Simulation summary

| Crystal | Space group | Method | Result |
|---|---|---|---|
| Mg2(SO3)(SO4) | P-1 | r²SCAN | K 61.5 GPa |
| TiNb2V2B6 | Cmmm | r²SCAN | Re(ε) at 633 nm 1.4; imaginary part of the dielectric constant at a wavelength of 633 nm 19 |